GaPt5P (#123) by HSE06+SOC => ratio of a-axis electrical conductivity to relaxation time at 300 K without doping 140 ×10¹⁸ per Ω m s, ratio of a-axis electrical conductivity to relaxation time at 600 K without doping 150 ×10¹⁸ per Ω m s, ratio of a-axis electrical conductivity to relaxation time at 900 K without doping 150 ×10¹⁸ per Ω m s, ratio of c-axis electrical conductivity to relaxation time at 300 K without doping 230 ×10¹⁸ per Ω m s, ratio of c-axis electrical conductivity to relaxation time at 600 K without doping 230 ×10¹⁸ per Ω m s, ratio of c-axis electrical conductivity to relaxation time at 900 K without doping 230 ×10¹⁸ per Ω m s
SnBeAg2Se4 (#82) by r2SCAN+SOC (remark: The undoped crystal's own electrons and holes change the coefficient by 10 μV/K or more up to 10¹⁸ per cm³ at 900 K, and the second set's often at heavier doping and lower temperature too. Those values hang on the gap, and on giving electrons and holes the same relaxation time. r2SCAN usually makes a gap too narrow. HSE06 gives these bands a gap of 1.39 eV) => intrinsic conductivity normalised by the relaxation time τ at 600 K 0.0012 ×10¹⁸ per Ω m s, intrinsic conductivity normalised by the relaxation time τ at 900 K 0.038 ×10¹⁸ per Ω m s
GeSb2Se4 (#160) by r2SCAN+SOC (remark: The undoped crystal's own electrons and holes change the coefficient by 10 μV/K or more up to 10¹⁹ per cm³ at 300 K, up to 10²⁰ at 600 K and up to 10²⁰ at 900 K, and the second set's often at heavier doping and lower temperature too. Those values, of which some even have their sign reversed, hang on the gap, and on giving electrons and holes the same relaxation time. r2SCAN usually makes a gap too narrow. HSE06 gives these bands a gap of 0.08 eV) => ratio of a-axis electrical conductivity to relaxation time at 300 K without doping 1.4 ×10¹⁸ per Ω m s, ratio of a-axis electrical conductivity to relaxation time at 600 K without doping 4.0 ×10¹⁸ per Ω m s, ratio of a-axis electrical conductivity to relaxation time at 900 K without doping 7.7 ×10¹⁸ per Ω m s, ratio of c-axis electrical conductivity to relaxation time at 300 K without doping 0.45 ×10¹⁸ per Ω m s, ratio of c-axis electrical conductivity to relaxation time at 600 K without doping 1.3 ×10¹⁸ per Ω m s, ratio of c-axis electrical conductivity to relaxation time at 900 K without doping 3.2 ×10¹⁸ per Ω m s
BaBiSe2F (P4/nmm) by r2SCAN+SOC (remark: The undoped crystal's own electrons and holes change the coefficient by 10 μV/K or more up to 10¹⁹ per cm³ at 600 K and up to 10²⁰ at 900 K, and the second set's often at heavier doping and lower temperature too. Those values, of which some even have their sign reversed, hang on the gap, and on giving electrons and holes the same relaxation time. r2SCAN usually makes a gap too narrow. HSE06 gives these bands a gap of 0.54 eV) => ratio of a-axis electrical conductivity to relaxation time at 300 K without doping 0.0058 ×10¹⁸ per Ω m s, ratio of a-axis electrical conductivity to relaxation time at 600 K without doping 0.67 ×10¹⁸ per Ω m s, ratio of a-axis electrical conductivity to relaxation time at 900 K without doping 4.0 ×10¹⁸ per Ω m s, ratio of c-axis electrical conductivity to relaxation time at 300 K without doping 1.1e-05 ×10¹⁸ per Ω m s, ratio of c-axis electrical conductivity to relaxation time at 600 K without doping 0.0016 ×10¹⁸ per Ω m s, ratio of c-axis electrical conductivity to relaxation time at 900 K without doping 0.0093 ×10¹⁸ per Ω m s
InMg2CuSe4 (#8) by r2SCAN+SOC (remark: The undoped crystal's own electrons and holes change the coefficient by 10 μV/K or more up to 10¹⁸ per cm³ at 300 K, up to 10¹⁹ at 600 K and up to 10²⁰ at 900 K, and the second set's often at heavier doping and lower temperature too. Those values, of which some even have their sign reversed, hang on the gap, and on giving electrons and holes the same relaxation time. r2SCAN usually makes a gap too narrow. HSE06 gives these bands a gap of 1.02 eV) => relaxation-time-normalized electrical conductivity of the undoped crystal along its most conductive axis at 300 K 0.022 ×10¹⁸ per Ω m s, relaxation-time-normalized electrical conductivity of the undoped crystal along its most conductive axis at 600 K 0.63 ×10¹⁸ per Ω m s, relaxation-time-normalized electrical conductivity of the undoped crystal along its most conductive axis at 900 K 2.2 ×10¹⁸ per Ω m s, relaxation-time-normalized conductivity at 300 K (undoped, second-highest principal value) 0.017 ×10¹⁸ per Ω m s, relaxation-time-normalized conductivity at 600 K (undoped, second-highest principal value) 0.51 ×10¹⁸ per Ω m s, relaxation-time-normalized conductivity at 900 K (undoped, second-highest principal value) 1.8 ×10¹⁸ per Ω m s
AsP3 (#8) by HSE06+SOC => intrinsic conductivity normalised by the relaxation time τ at 300 K 9.8e-05 ×10¹⁸ per Ω m s, intrinsic conductivity normalised by the relaxation time τ at 600 K 0.059 ×10¹⁸ per Ω m s, intrinsic conductivity normalised by the relaxation time τ at 900 K 0.63 ×10¹⁸ per Ω m s
Sn3Rh9Y3Si2 (#189) by HSE06+SOC => ratio of a-axis electrical conductivity to relaxation time at 300 K without doping 37 ×10¹⁸ per Ω m s, ratio of a-axis electrical conductivity to relaxation time at 600 K without doping 39 ×10¹⁸ per Ω m s, ratio of a-axis electrical conductivity to relaxation time at 900 K without doping 42 ×10¹⁸ per Ω m s, ratio of c-axis electrical conductivity to relaxation time at 300 K without doping 330 ×10¹⁸ per Ω m s, ratio of c-axis electrical conductivity to relaxation time at 600 K without doping 340 ×10¹⁸ per Ω m s, ratio of c-axis electrical conductivity to relaxation time at 900 K without doping 350 ×10¹⁸ per Ω m s
Hg3TeSe2 (#9) by r2SCAN+SOC (remark: The undoped crystal's own electrons and holes change the coefficient by 10 μV/K or more up to 10¹⁹ per cm³ at 300 K, up to 10²⁰ at 600 K and up to 10²⁰ at 900 K, and the second set's often at heavier doping and lower temperature too. Those values, of which some even have their sign reversed, hang on the gap, and on giving electrons and holes the same relaxation time. r2SCAN can close a real gap. HSE06 gives these bands a gap of 0.01 eV) => intrinsic conductivity normalised by the relaxation time τ at 300 K 0.78 ×10¹⁸ per Ω m s, intrinsic conductivity normalised by the relaxation time τ at 600 K 2.1 ×10¹⁸ per Ω m s, intrinsic conductivity normalised by the relaxation time τ at 900 K 3.8 ×10¹⁸ per Ω m s